Calculated properties

- KAsSe2 [Cc]: r²SCAN+rVV10 and r²SCAN effective e33 along the optimum direction 0.17 C/m², maximum d33 over all directions 7.6 pC/N, largest shear component of the piezoelectric strain tensor 15.5 pC/N, magnitude of the hydrostatic piezoelectric coefficient dh 10.7 pC/N, effective g33 along the optimum direction 120 mV m/N, maximum k_t² 1.1 %
- Zn3Te2Se [Cc]: r²SCAN+rVV10 and r²SCAN effective e33 along the optimum direction 0.05 C/m², maximum d33 over all directions 0.6 pC/N, largest shear component of the piezoelectric strain tensor 1.0 pC/N, magnitude of the hydrostatic piezoelectric coefficient dh 0.1 pC/N, effective g33 along the optimum direction 6.8 mV m/N, maximum k_t² 0.0 %
- PZT 80/20 [Cm]: r²SCAN effective e33 along the optimum direction 4.39 C/m², maximum d33 over all directions 55.9 pC/N, largest shear component of the piezoelectric strain tensor 128 pC/N, magnitude of the hydrostatic piezoelectric coefficient dh 13.0 pC/N, effective g33 along the optimum direction 84.6 mV m/N, maximum k_t² 23.4 %
- AgB4O6F [C2]: r²SCAN effective e33 along the optimum direction 0.17 C/m², maximum d33 over all directions 1.6 pC/N, magnitude of the hydrostatic piezoelectric coefficient dh 0.6 pC/N, effective g33 along the optimum direction 34.8 mV m/N, maximum k_t² 0.4 %, maximum thickness-shear electromechanical coupling coefficient k² 0.8 %
- TiAl2MgO6 [R3]: r²SCAN effective e33 along the optimum direction 0.73 C/m², maximum d33 over all directions 3.0 pC/N, largest shear component of the piezoelectric strain tensor 6.2 pC/N, magnitude of the hydrostatic piezoelectric coefficient dh 1.6 pC/N, effective g33 along the optimum direction 23.6 mV m/N, maximum k_t² 1.1 %